Task: estimate the HISS result for an In_Sn center in SnNiSb (No. 166) (25% In doping).
Answer: D(E) averaged from about 0.4 eV below to about 0.4 eV above EF 0.336 states/eV per atom

Task: estimate the PBEsol result for Sc4GeTe3 (No. 65) (P2/m-type ordering).
Answer: D(E) averaged from about 0.4 eV below to about 0.4 eV above EF 0.477 states/eV per atom and relative energy E_rel (reference: Cmmm ordering) 0.000 meV per atom